Simulation summary

[r2SCAN shifted to the HSE06 gap] FrCm(SeO4)2 [P-3]: direct absorption onset at α = 1 μm⁻¹ = 5.71 eV, calculated onset–gap separation (E_onset − E_gap) = 0.21 eV, direct absorption onset at α = 10 μm⁻¹ = 6.43 eV, direct absorption coefficient at 589 nm = 0.00 per μm, ideal solar cell efficiency η (thickness L = 0.5 μm, direct absorption) = 0.0 %
[r2SCAN shifted to the HSE06 gap] Ca6N3I2Br [P-3m1]: direct absorption onset at α = 1 μm⁻¹ = 3.49 eV, calculated onset–gap separation (E_onset − E_gap) = 0.11 eV, direct absorption onset at α = 10 μm⁻¹ = 3.89 eV, direct absorption coefficient at 589 nm = 0.00 per μm, ideal solar cell efficiency η (thickness L = 0.5 μm, direct absorption) = 1.2 %
[r2SCAN shifted to the HSE06 gap] Rb3GdSb2O6 [P-3m1]: direct absorption onset at α = 1 μm⁻¹ = 4.13 eV, calculated onset–gap separation (E_onset − E_gap) = 0.35 eV, direct absorption onset at α = 10 μm⁻¹ = 4.44 eV, direct absorption coefficient at 589 nm = 0.00 per μm, ideal solar cell efficiency η (thickness L = 0.5 μm, direct absorption) = 0.0 %
[r2SCAN shifted to the HSE06 gap] CsB9H14 [P-1]: direct absorption onset at α = 1 μm⁻¹ = 4.74 eV, calculated onset–gap separation (E_onset − E_gap) = 0.02 eV, direct absorption onset at α = 10 μm⁻¹ = 4.76 eV, direct absorption coefficient at 589 nm = 0.00 per μm, ideal solar cell efficiency η (thickness L = 0.5 μm, direct absorption) = 0.0 %